Computed values

compound  space group  theory  magnetisation μ0M in r2SCAN [T]
Mn₄FeSiB₂  #140  r2SCAN  1.60